Simulation summary

formula	symmetry	theory	remark	M$_{tot}$ per f.u. [μB]
BrF$_{5}$	Cmc2$_{1}$, #36	r2SCAN+rVV10	-	0.00
Mn$_{3}$Si	P6$_{3}$/mmc, #194	LDA	not the ground state	1.00
TaNbTiVO$_{8}$	Cm, #8	r²SCAN	another spin order may be lower	2.52
Zr$_{9}$Ta$_{2}$C$_{10}$O$_{2}$	P$\bar{3}$m1, #164	r²SCAN	-	0.00
VSn2PtS8	P2/m	r2SCAN+rVV10	another spin order may be lower	1.00
FeB	Cmcm	TPSS	-	1.44
Cu$_{2}$Ga$_{4}$Te$_{7}$	C2, #5	HSE	-	0.00
AuCo$_{2}$Sn	P$\bar{6}$m2, #187	PW91	another spin order may be lower	2.58
MoInB	Cmmm, #65	r²SCAN	-	0.00
Sc2Sb3Te	P4mm	r²SCAN	-	0.00
CsCuMgS$_{2}$	I$\bar{4}$m2, #119	r²SCAN	-	0.00
HfZrNi$_{2}$P$_{2}$	P$\bar{3}$m1, #164	r²SCAN	-	0.00
Rb$_{2}$Au$_{2}$Sn	Fdd2, #43	r²SCAN	-	0.00
ScSiF$_{7}$	Imma, #74	r2SCAN+U+rVV10	-	0.00
lacunar spinel GaMo$_{4}$S$_{8}$	F$\bar{4}$3m, #216	vdW-DF2	-	1.00
VH$_{4}$O$_{2}$Cl$_{2}$	C2/m, #12	HSE	not the ground state	3.00
NiGaSiH	I4/mmm, #139	r²SCAN	-	0.00
Ba3Mn2IrO9	R-3m	r²SCAN	-	0.00
Ni2O3	R-3c	LDA	-	0.00
MnMo5	Cmmm	OFR2	not the ground state	2.15
Tl$_{3}$IF$_{2}$	P$\bar{3}$m1, #164	r²SCAN	-	0.00
GdCoPb$_{3}$	Fmm2, #42	GGA-PBEsol	another spin order may be lower	6.88
InC2	Immm	r2SCAN+rVV10	-	0.00
LiCa$_{2}$FeN$_{2}$	P4$_{2}$/mcm, #132	HSE	-	0.00
CuMnCr$_{2}$O$_{6}$	R3, #146	r2SCAN+U	-	8.0
AgCu$_{2}$AsO$_{4}$	P$\bar{1}$, #2	r2SCAN+rVV10	the magnetic order is undecided	0.00
Li$_{5}$Sn$_{2}$Mn$_{5}$O$_{12}$	C2, #5	PBE+U	another spin order may be lower	24.0
KNiAs	P4/nmm	r2SCAN+rVV10	-	0.00
Ra$_{2}$PdAg	Amm2, #38	r²SCAN	-	0.00
ZrCoNi$_{2}$P	Cmce, #64	r2SCAN+rVV10	the magnetic order is undecided	0.42
La$_{4}$Se$_{7}$S	P1, #1	optB88-vdW	-	0.00
ThCr2Si2-type SrCo$_{2}$Si$_{2}$	-	r²SCAN	-	0.00